Calculated properties

Crystal & Symmetry & System & Functional & Remark & Result \\
\hline
zinc-blende GaAs & F-43m & Ag on Ga's site, in the growth that favours it most & r²SCAN with HSE06 band edges & further charges may be stable & formation energy with the Fermi level at midgap 1.42 eV \\
cubic Cr$_{3}$As & #223 & - & LDA & - & electronic density of states near the Fermi level (within about 0.4 eV) 0.890 states/eV per atom \\